First-principles data

formula	symmetry	method	result
Pd3Pt3Ag2	P2/m	EAM (force field)	unit cell volume (Z = 1) 120.9 Å³
GaAsSSe3	P1	PBEsol	cell volume 151.2 Å³; number of formula units Z 1
Na3SBr	R3c	PBEsol	conventional cell volume (hexagonal axes, 30 atoms) 813.3 Å³
SnGe7	P-4m2	SCAN	conventional cell volume 193.4 Å³; number of formula units Z 1; volume per atom 24.17 Å³